r2SCAN meta-GGA run on Sr2Sc2Ge2O (I4/mmm) (remark: metallic, and in good metals electrons carry most of the heat) finished: Pugh's ratio B/G = 1.27, longitudinal acoustic velocity = 5.32 km/s, shear wave velocity = 3.29 km/s, Debye velocity = 3.63 km/s, θ_D = 383 K, κ_ph,min = 0.83 W/(m K)
r2SCAN meta-GGA run on zirconium cobalt boride (ZrCo3B) (Pm-3m) (remark: metallic, and in good metals electrons carry most of the heat) finished: Pugh's ratio B/G = 1.97, longitudinal acoustic velocity = 6.34 km/s, shear wave velocity = 3.49 km/s, Debye velocity = 3.89 km/s, θ_D = 512 K, κ_ph,min = 1.5 W/(m K)
r2SCAN meta-GGA run on Th7Ni3 (P63mc) (remark: metallic, and in good metals electrons carry most of the heat) finished: Pugh's ratio B/G = 2.62, longitudinal acoustic velocity = 3.12 km/s, shear wave velocity = 1.57 km/s, Debye velocity = 1.76 km/s, θ_D = 177 K, κ_ph,min = 0.40 W/(m K)
r2SCAN+rVV10 run on Rb5OIBr2 (Immm) finished: Pugh's ratio B/G = 2.07, longitudinal acoustic velocity = 2.67 km/s, shear wave velocity = 1.45 km/s, Debye velocity = 1.62 km/s, θ_D = 143 K, κ_ph,min = 0.27 W/(m K)